DFT results

According to r2SCAN, Sb on Te's site in amorphous TeO2 (mean over sites) (remark: the same calculation in HSE06 failed its lab check; a learned potential made the glass) has a (+/0) thermodynamic transition level above the valence band edge of 1.69 eV, a (0/−) thermodynamic transition level above the valence band edge of 0.54 eV and a (+/−) thermodynamic transition level above the valence band edge of 1.11 eV.